Compound & Symmetry & Case & Theory & Result & measured \\
\hline
Cs$_{2}$Pt$_{3}$Se$_{4}$ & Fmmm, orthorhombic & - & r²SCAN+rVV10 & shear modulus 11 GPa; Young's modulus 28 GPa & - \\
BaMgPF & P4/nmm, tetragonal & - & r2SCAN meta-GGA & shear modulus 31 GPa; Young's modulus 78 GPa & - \\
ScAlCr2S6 & R3 & - & r2SCAN meta-GGA & shear modulus 53.2 GPa; Young's modulus 135 GPa; Poisson ratio 0.27; density 3.38 g/cm³; hydrostatic bulk modulus 98.2 GPa; universal anisotropy index 0.27 & - \\
Er$_{2}$MnIr$_{3}$ & P6$_{3}$/mmc, hexagonal & - & r2SCAN meta-GGA & shear modulus 64 GPa; Young's modulus 170 GPa & - \\
LiMg4Ru2H13 & P63/mmc & - & r²SCAN+rVV10 & shear modulus 47 GPa; Young's modulus 115 GPa & - \\
BaSrV4N8 & P-31m & - & r2SCAN meta-GGA & shear modulus 47.2 GPa; Young's modulus 122 GPa; Poisson ratio 0.29; density 4.35 g/cm³; hydrostatic bulk modulus 92.3 GPa; universal anisotropy index 0.31 & - \\
Mg$_{2}$C & Fm$\bar{3}$m, cubic & - & r2SCAN meta-GGA & shear modulus 88.7 GPa; Young's modulus 205 GPa; Poisson ratio 0.15; density 2.53 g/cm³; hydrostatic bulk modulus 98.5 GPa; universal anisotropy index 1.1 & density = 2.503 g/cm³ (cubic), bulk modulus = 87 GPa (cubic) \\
Ca$_{2}$Pd$_{6}$GeB & R$\bar{3}$m, rhombohedral & - & r2SCAN meta-GGA & shear modulus 38.8 GPa; Young's modulus 105 GPa; Poisson ratio 0.35; density 7.57 g/cm³; hydrostatic bulk modulus 116 GPa; universal anisotropy index 0.81 & - \\
Tb3Al & R-3m & - & r2SCAN meta-GGA & shear modulus 34 GPa; Young's modulus 83 GPa & - \\
Ba$_{4}$Ga$_{5}$ & P6$_{3}$/mmc, hexagonal & - & r2SCAN meta-GGA & shear modulus 23.3 GPa; Young's modulus 55.6 GPa; Poisson ratio 0.19; density 5.43 g/cm³; hydrostatic bulk modulus 30.2 GPa; universal anisotropy index 0.04 & - \\
Ba$_{2}$YO$_{3}$ & P4/nmm, tetragonal & - & r²SCAN+rVV10 & shear modulus 25 GPa; Young's modulus 64 GPa & - \\
Au$_{8}$Ge & I4/mmm, tetragonal & - & r2SCAN meta-GGA & shear modulus 9.5 GPa; Young's modulus 27.7 GPa; Poisson ratio 0.47; density 17.3 g/cm³; hydrostatic bulk modulus 139 GPa; universal anisotropy index 1.8 & - \\
C$_{26}$H$_{22}$N$_{6}$ & P$\bar{1}$, triclinic & - & r²SCAN+rVV10 & shear modulus 8.0 GPa; Young's modulus 20.0 GPa; Poisson ratio 0.26; density 1.44 g/cm³; hydrostatic bulk modulus 13.3 GPa; universal anisotropy index 1.6 & - \\
Nb6FeCo & Pm-3 & - & r2SCAN meta-GGA & shear modulus 77.7 GPa; Young's modulus 204 GPa; Poisson ratio 0.31; density 8.48 g/cm³; hydrostatic bulk modulus 180 GPa; universal anisotropy index 0.76 & - \\
Sr2Pd7 & R-3m & - & r2SCAN meta-GGA & shear modulus 40.9 GPa; Young's modulus 109 GPa; Poisson ratio 0.33; density 8.89 g/cm³; hydrostatic bulk modulus 109 GPa & - \\
SiTe$_{2}$ & I4$_{1}$/acd, tetragonal & - & r2SCAN meta-GGA & shear modulus 7 GPa; Young's modulus 17 GPa & - \\
Al5Te4Se4 & F-43m & - & r2SCAN meta-GGA & shear modulus 3 GPa; Young's modulus 8 GPa & - \\
Tl$_{2}$ZnSnS$_{4}$ & I$\bar{4}$2m, tetragonal & - & r²SCAN+rVV10 & shear modulus 17 GPa; Young's modulus 45 GPa & - \\
CuCrO$_{2}$ & R$\bar{3}$m, rhombohedral & - & r²SCAN+U & shear modulus 61.3 GPa; Young's modulus 164 GPa; Poisson ratio 0.34; density 5.62 g/cm³; hydrostatic bulk modulus 161 GPa; universal anisotropy index 2.0 & bulk modulus = 156 GPa (delafossite, powder, 298 K, 3rd-order Birch-Murnaghan fit, high-pressure XRD) \\
Ti5GeN4 & P63/mmc & - & r2SCAN meta-GGA & shear modulus 147 GPa; Young's modulus 366 GPa & - \\
TiPd$_{5}$Sn & P4/mmm, tetragonal & - & r2SCAN meta-GGA & shear modulus 65.3 GPa; Young's modulus 172 GPa; Poisson ratio 0.32; density 9.99 g/cm³; hydrostatic bulk modulus 159 GPa; universal anisotropy index 0.55 & - \\
Ba$_{6}$BiP$_{3}$ & P2$_{1}$/m, monoclinic & - & r²SCAN+rVV10 & shear modulus 11.8 GPa; Young's modulus 31.1 GPa; Poisson ratio 0.32; density 4.66 g/cm³; hydrostatic bulk modulus 28.8 GPa; universal anisotropy index 0.39 & - \\
Nb$_{3}$Co$_{2}$Si & Fd$\bar{3}$m, cubic & without spin polarization & r2SCAN meta-GGA & shear modulus 68.7 GPa; Young's modulus 186 GPa & - \\
TmCrO3 & Pnma & - & r²SCAN+U & shear modulus 110 GPa; Young's modulus 282 GPa; Poisson ratio 0.28; density 8.40 g/cm³; hydrostatic bulk modulus 214 GPa; universal anisotropy index 0.13 & - \\
Cs$_{2}$Mg$_{3}$SnP$_{4}$ & Ibam, orthorhombic & - & r2SCAN meta-GGA & shear modulus 18 GPa; Young's modulus 45 GPa & - \\
KCaAg$_{2}$Te$_{4}$ & I4mm, tetragonal & - & r²SCAN+rVV10 & shear modulus 17 GPa; Young's modulus 44 GPa & - \\
AcRhSi$_{3}$ & I4mm, tetragonal & - & r2SCAN meta-GGA & shear modulus 64 GPa; Young's modulus 162 GPa & - \\
Re5RuN2 & P2/m & - & r2SCAN meta-GGA & shear modulus 210 GPa; Young's modulus 535 GPa & - \\
Sr$_{2}$P & R$\bar{3}$m, rhombohedral & - & r2SCAN meta-GGA & shear modulus 10 GPa; Young's modulus 25 GPa & - \\
Bi$_{2}$Ge$_{3}$Te$_{6}$ & R$\bar{3}$m, rhombohedral & - & r²SCAN+rVV10 & shear modulus 26.0 GPa; Young's modulus 63.3 GPa; Poisson ratio 0.22; density 7.01 g/cm³; hydrostatic bulk modulus 36.0 GPa; universal anisotropy index 1.1 & density = 7.111 g/cm³ (trigonal, X-ray density) \\
Ga$_{2}$OF$_{4}$ & P$\bar{1}$, triclinic & - & r2SCAN meta-GGA & shear modulus 55 GPa; Young's modulus 138 GPa & - \\
LiCu$_{3}$O$_{4}$ & C2/m, monoclinic & - & r²SCAN+U & shear modulus 55 GPa; Young's modulus 142 GPa & - \\